Zn₂Au₅ (space group No. 15); PBEsol; cell volume (Z = 4) 451.8 Å³
AgHTe (space group P21/m); vdW-DF3-opt2; cell volume 121.3 Å³; number of formula units Z 2
TeO2 (space group P-1); r²SCAN; cell volume 284.2 Å³; number of atoms in the cell 18; volume per atom 15.79 Å³
Ag3AuS2 (space group I4132); r²SCAN; cell volume (48 atoms) 934.1 Å³
TaHfSSe₃ (space group No. 156); PBE+D3(BJ); cell volume (Z = 1) 130.8 Å³; volume per atom 21.79 Å³
InAlCl6 (space group C2); r2SCAN+rVV10; cell volume 387.0 Å³; number of formula units Z 2
PdNiSc₂ (space group No. 225); r²SCAN; cell volume 268.8 Å³; number of formula units Z 4
MnZnLi₂F₆ (space group No. 148); r²SCAN; cell volume (hexagonal axes, 30 atoms) 333.3 Å³
niobium phosphide (NbP) (space group No. 187); SevenNet-l3i5 (machine-learned potential); cell volume 32.14 Å³; number of formula units Z 1
tetragonal lanthanum dicarbide (space group No. 139); PBEsol; cell volume (6 atoms) 98.87 Å³
B₆N (space group No. 166); r²SCAN; cell volume (hexagonal axes) 311.2 Å³; number of atoms in the cell 42
Rh2AlPb (space group P4/mmm); r²SCAN; cell volume (Z = 1) 64.08 Å³
AlIn₂N₃ (space group No. 164); PET-OMat-S (machine-learned potential); cell volume 68.95 Å³; number of formula units Z 1; volume per atom 11.49 Å³
Ti₄Hf₃K₅Te₁₄ (space group No. 164); r²SCAN; cell volume 811.5 Å³; number of formula units Z 1; volume per atom 31.21 Å³
In₃TiO₆ (space group No. 146); SevenNet-l3i5 (machine-learned potential); cell volume (hexagonal axes, Z = 3) 383.8 Å³
NiHfTi (space group No. 69); PBEsol; cell volume (Z = 8) 379.6 Å³
Pd6ZnAl (space group P4/mmm); PBEsol; cell volume 113.9 Å³; number of atoms in the cell 8; volume per atom 14.24 Å³
TiPd₂O₆ (space group No. 12); r²SCAN; cell volume 611.3 Å³; number of formula units Z 6
Al₅ZnIr₆ (space group No. 164); r²SCAN; cell volume (Z = 1) 160.8 Å³
Ga₁₆Ag₁₆Te₇SeS₂₄ (space group No. 5); r2SCANh; cell volume 2986 Å³; number of formula units Z 2; volume per atom 23.33 Å³
AlLaN₂ (space group No. 19); r²SCAN; cell volume 235.2 Å³; number of formula units Z 4
C₁₆H₁₁ISe (space group No. 1); r2SCAN+D4; cell volume 340.1 Å³; number of atoms in the cell 29
ZrSnO₃ (space group No. 160); SevenNet-l3i5 (machine-learned potential); cell volume (hexagonal axes) 230.0 Å³; number of formula units Z 3
NbSnS3Se (space group P3m1); PBE+D3(BJ); cell volume 128.3 Å³; number of formula units Z 1